{"formula": "beta-TaNO", "sg": "P21/c", "xc": "SevenNet-l3i5 (machine-learned potential)", "unit cell volume (Z = 4) [Å³]": 130.9}
{"formula": "cubic MoAu₂", "sg": "Fd3̄m", "xc": "DFT (LDA)", "conventional cell volume [Å³]": 407.7, "number of atoms in the cell": 24}